First-principles data

r2SCAN predicts that Yb3TlN (Pm-3m) has a net moment of 1.58 μB/formula unit. r2SCAN gives SrEuAg2Cu2Ge4 (C222, orthorhombic) (remark: another spin order may be lower) a net moment of 6.77 μB/formula unit. PBE predicts that MnPd3B2C2 (P-6m2, hexagonal) (remark: another spin order may be lower) has a net moment of 1.70 μB/formula unit. r²SCAN+U+rVV10 predicts that rhombohedral FeF3 (R-3c) has a net moment of 0.00 μB/formula unit. HSE06 gives MnNF (Cmmm, orthorhombic) (remark: another spin order may be lower) a net moment of 3.0 μB/formula unit. r²SCAN0 gives RbLi4F5 (I-4, tetragonal) a net moment of 0.00 μB/formula unit. r2SCAN predicts that CeNp3O8 (Cmmm) has a net moment of 9.0 μB/formula unit. r2SCAN gives ScFeNiP2 (I-4m2, tetragonal) a net moment of 1.62 μB/formula unit. r2SCAN gives Ba24Bi15SbO64 (R3m, rhombohedral) a net moment of 0.00 μB/formula unit. r2SCAN predicts that MoCr5Si2 (P-4m2) has a net moment of 0.00 μB/formula unit. HSEsol predicts that Zn16Be16Te31Se (Imm2, orthorhombic) has a net moment of 0.00 μB/formula unit. r2SCAN gives BaAu2NbS4 (P-1, triclinic) a net moment of 0.00 μB/formula unit. r2SCAN gives NaNiAsO4 (R-3, rhombohedral) a net moment of 0.00 μB/formula unit. r2SCAN predicts that SrRhAl (P-6m2, hexagonal) has a net moment of 0.00 μB/formula unit. PBEsol+U gives LaGdNi4Ga2 (P-6m2, hexagonal) (remark: another spin order may be lower) a net moment of 7.20 μB/formula unit. r2SCAN gives Hf5Ir3 (P6122, hexagonal) a net moment of 0.00 μB/formula unit. r2SCAN gives Ti4TaCrB4 (P3m1, trigonal) (remark: another spin order may be lower) a net moment of 2.16 μB/formula unit. r²SCAN+rVV10 gives Cu(NH3)5F2·NH3 (P21, monoclinic) a net moment of 0.00 μB/formula unit. LDA (VWN) gives VSnSe4 (P-3m1, trigonal) (remark: another spin order may be lower) a net moment of 1.09 μB/formula unit. r2SCAN gives MnFe2Ga3 (Cmmm, orthorhombic) a net moment of 0.00 μB/formula unit. r2SCAN predicts that AlZr4N3 (P63/mmc, hexagonal) has a net moment of 0.00 μB/formula unit. HSE12s predicts that MnAgTl2Te4 (I-42m, tetragonal) (remark: another spin order may be lower) has a net moment of 4.56 μB/formula unit. r²SCAN+U gives LiMn2FeO4 (I-42m, tetragonal) a net moment of 5.00 μB/formula unit. r2SCAN predicts that Ba2Pd3O4Br2 (I4/mmm, tetragonal) (remark: the magnetic order is undecided) has a net moment of 0.38 μB/formula unit.